Calculated properties

## SrPd2Zn5 (#71)
r²SCAN results
spectral width of the hyperbolic regime: 0.00 eV
mean imaginary part of the interband dielectric function from 800 to 2500 nm: 52

## La2Mo2C3 (#12)
r²SCAN results
spectral width of the hyperbolic regime: 0.00 eV
mean imaginary part of the interband dielectric function from 800 to 2500 nm: 34